PtSBr2 [P21/m] by r2SCAN+rVV10 => density 6.477 g/cm³, mean distance to the nearest neighbour 2.336 Å, lattice constant a 7.579 Å, lattice constant b 3.493 Å, lattice constant c 7.625 Å, β of the conventional cell 100.6 °
SnZn2SeTe2 [P3m1] by r²SCAN => density 5.225 g/cm³, mean distance to the nearest neighbour 2.645 Å, lattice constant a 4.199 Å, lattice constant c 12.15 Å, mean distance from the Sn site to its 4 nearest neighbours 3.083 Å
indium manganite (MnInO3) [P63/mmc] by r²SCAN => density 6.27 g/cm³, energy above competing phases -4 meV/atom, cohesive energy 4.80 eV/atom
a-Al-Si-La-O (cation ratio Al:Si:La = 69:23:8) by r2SCAN+rVV10 (remark: a learned potential made the glass) => density 3.242 g/cm³, Young's modulus 110.960 GPa, mean coordination of the cations 4.556, mean bond length 1.853 Å, formation energy -3.184 eV/atom
a-Ti-Zr-Y-Lu-O (cation ratio Ti:Zr:Y:Lu = 38:28:21:13) by r2SCAN+rVV10 (remark: a learned potential made the glass) => density 5.491 g/cm³, Young's modulus 128.966 GPa, mean coordination of the cations 6.277, mean bond length 2.132 Å, formation energy -3.607 eV/atom
CoMnO3 (cobalt manganese oxide) [R-3] by r2SCAN+U => density 5.55 g/cm³
a-Zr-La-Al-Si-O (cation ratio Zr:La:Al:Si = 37:31:25:7) by r2SCAN+rVV10 (remark: a learned potential made the glass) => density 5.13 g/cm³
lanthanum oxyselenide (La2O2Se) [P-3m1] by r2SCAN+rVV10 => density 6.27 g/cm³, energy above competing phases -113 meV/atom, cohesive energy 6.80 eV/atom